Simulation summary

Mo2S3Se [Pmc21], sheet, 1 layer
functional: HSE06+D3
cleaving energy: 0.36 J/m^2

KNaSr2Cl6 [R3, #146]
functional: HSE06 hybrid DFT
computed energy gap: 6.67 eV